Simulation summary

WO5Se (Cc) by r²SCAN → electric field gradient Vzz at W -21.1 ×10²¹ V/m², EFG asymmetry parameter η at the W site 0.25, electric field gradient Vzz at Se -37.5 ×10²¹ V/m², EFG asymmetry parameter η at the Se site 0.34
TiCeO3Br (C2/m) by r2SCAN+U → electric field gradient Vzz at Ti 5.84 ×10²¹ V/m², EFG asymmetry parameter η at the Ti site 0.34, modulus of the titanium nuclear quadrupole coupling e²Qq/h 34.9 MHz, maximum titanium nuclear quadrupole resonance (NQR) frequency 7.38 MHz, electric field gradient Vzz at Br -3.55 ×10²¹ V/m², EFG asymmetry parameter η at the Br site 0.94
Zr2NbSn (P4/mmm) by r²SCAN → electric field gradient Vzz at Zr -5.80 ×10²¹ V/m², EFG asymmetry parameter η at the Zr site 0.33, modulus of the zirconium nuclear quadrupole coupling e²Qq/h 24.7 MHz, maximum zirconium nuclear quadrupole resonance (NQR) frequency 7.26 MHz, electric field gradient Vzz at Nb -3.00 ×10²¹ V/m², EFG asymmetry parameter η at the Nb site 0.00
BeBrCl (Ima2) by r2SCAN+rVV10 → electric field gradient Vzz at Be -0.047 ×10²¹ V/m², EFG asymmetry parameter η at the Be site 0.66, modulus of the beryllium nuclear quadrupole coupling e²Qq/h 0.060 MHz, maximum beryllium nuclear quadrupole resonance (NQR) frequency 0.032 MHz, electric field gradient Vzz at Br -21.9 ×10²¹ V/m², EFG asymmetry parameter η at the Br site 0.23